| crystal | symmetry | case | method | result |
|---|---|---|---|---|
| Cd4As2Br3 | Pa-3 | on the r2SCAN+rVV10 structure | G0W0@HSE06 | calculated min. direct gap 2.32 eV |
| NaHgCl3 | Pnma | holes | r2SCAN + SOC | Seebeck coefficient at 300 K and a carrier concentration of 1e+18 cm⁻³ 651 uV/K; Seebeck coefficient at 300 K and a carrier concentration of 1e+19 cm⁻³ 452 uV/K; Seebeck coefficient at 300 K and a carrier concentration of 1e+20 cm⁻³ 254 uV/K; Seebeck coefficient at 300 K and a carrier concentration of 1e+21 cm⁻³ 65 uV/K |
| Mo2N | P63/mmc | - | DFT (r2SCAN) | density of states at the Fermi level 0.80 per eV per atom |
| SnGa3Ag4Sc8 | P4/mmm | - | DFT (r2SCAN) | mean atomic volume 19.9 Å^3/atom |
| ThGeSe | I4/mmm | - | DFT (r2SCAN) | bulk modulus K 94 GPa |
| AgMg3Ba2Ge4 | P-4m2 | - | DFT (r2SCAN) | number of electrons in occupied 5p states per Ba atom 6.0; occupied Ba 5p band center relative to the Fermi level -13.45 eV; number of electrons in occupied 4d states per Ag atom 9.8; occupied Ag 4d band center relative to the Fermi level -4.62 eV; number of electrons in occupied 4s states per Ge atom 1.7; occupied Ge 4s band center relative to the Fermi level -8.06 eV |
| ScRhAu2 | P4/mmm | - | TM | formation energy -0.66 eV per atom |
| AlSi2C2N | P3m1 | temperature: 300, grain: 20 | r2SCAN+rVV10 | κ_ph ∥ c (300 K, BTE, r2SCAN) 181.40 W m⁻¹ K⁻¹ |